| Compound | Symmetry | System | Functional | Remark | Result |
|---|---|---|---|---|---|
| LiGaCl4 (lithium tetrachlorogallate) | P2_1/c, no. 14 | conduction-band electrons | r2SCAN + spin-orbit coupling | - | peak thermoelectric power factor per relaxation time at 300 K 3.4 ×10¹⁰ W/(m K² s); peak thermoelectric power factor per relaxation time at 600 K 8.1 ×10¹⁰ W/(m K² s); peak thermoelectric power factor per relaxation time at 900 K 13 ×10¹⁰ W/(m K² s) |
| Sr3Cr(BO3)3 | R-3, no. 148 | - | r2SCAN+U | - | root-mean-square displacement of strontium along the c axis at 298 K 0.078 Å; root-mean-square displacement of strontium perpendicular to the c axis at 298 K 0.079 Å; root-mean-square displacement of chromium along the c axis at 298 K 0.059 Å; root-mean-square displacement of chromium perpendicular to the c axis at 298 K 0.064 Å; root-mean-square displacement of boron along the c axis at 298 K 0.070 Å; root-mean-square displacement of boron perpendicular to the c axis at 298 K 0.074 Å |
| TaVCrC2 | R3m, no. 160 | (11-20) surface plane, 5.9 Å film | GGA-PBEsol | - | surface energy per unit area 3.44 J m⁻² |
| half-Heusler LiInSn | - | - | r²SCAN | - | N(EF) including spin-orbit coupling 0.05 per eV per atom |
| AgBS2 | R3c, no. 161 | interstitial sulfur (S_i) | r2SCAN with HSE06 band edges | further charges may be stable | (0/2−) charge transition level above the VBM 1.46 eV; (0/2−) charge transition level below the CBM 1.57 eV |
| PaOTe | P4/nmm, no. 129 | - | r2SCAN+rVV10 | - | unscreened free-carrier plasma energy ħω_p 1.01 eV; lowest principal unscreened plasma frequency 0.80 eV; ħω of the lowest plasmon 16.27 eV; solar-weighted absorptance of an optically thick sample 67 %; luminous transmittance of a 10 nm thick film 42 %; hyperbolic spectral bandwidth Δ(ħω) 0.00 eV |
| film of AlP(110) on SrN6(001) | - | - | r2SCAN+rVV10 | - | work of separation W_sep 0.78 J m⁻²; shortest interatomic distance across the interface 1.97 Å; interface dipole potential 0.52 eV |
| YbCl2 (ytterbium dichloride) | P-3m1, no. 164 | - | DD-RSH-CAM | 4f levels left out | calculated smallest direct gap 8.125 eV |